r2SCAN+rVV10 gives VCoCu [Imm2] a volume of the conventional unit cell of 67.62 Å³ and a number of formula units Z of 2.